{"formula": "B2 RhIn", "xc": "HISS", "remark": "without LO-TO splitting", "highest Γ-point phonon frequency [cm⁻¹]": 180}
{"formula": "ScNbO4", "sg": "C2/m", "case": "+1.6% biaxial strain in the (001) plane", "xc": "HSE06 hybrid DFT", "remark": "without LO-TO splitting", "highest Γ-point phonon frequency [cm⁻¹]": 880}
{"formula": "K2CdF6", "sg": "Fm-3m, cubic", "case": "keeping the Rb2CdF6 lattice", "xc": "DFT-LDA", "remark": "without LO-TO splitting", "highest Γ-point phonon frequency [cm⁻¹]": 476}
{"formula": "HfAgZn", "sg": "P-6m2, hexagonal", "xc": "SevenNet-0 (machine-learned potential)", "remark": "without LO-TO splitting", "highest Γ-point phonon frequency [cm⁻¹]": 189}
{"formula": "SrSnSeO6", "sg": "P312, trigonal", "case": "keeping the SrSnTeO6 lattice", "xc": "GGA-PBEsol", "remark": "without LO-TO splitting", "highest Γ-point phonon frequency [cm⁻¹]": 629}
{"formula": "AgBiCu2F8", "sg": "I422", "xc": "r2SCAN meta-GGA", "remark": "without LO-TO splitting", "highest Γ-point phonon frequency [cm⁻¹]": 500}
{"formula": "CsMnS3", "sg": "P-1, triclinic", "xc": "r2SCAN+rVV10", "remark": "without LO-TO splitting", "highest Γ-point phonon frequency [cm⁻¹]": 457}
{"formula": "FeCo2In4", "sg": "I4/mmm", "xc": "GGA-PBEsol", "remark": "doubtful; without LO-TO splitting", "highest Γ-point phonon frequency [cm⁻¹]": 247}